NiAl(110) covered by triclinic HfZrO$_4$(101); r2SCAN+rVV10 (remark: an idealized interface; this method failed its lab check); reciprocal of the relaxed-ion interface capacitance per unit area 0.6 m²/F; extra SiO₂-equivalent thickness with electronic and lattice screening 0.2 Å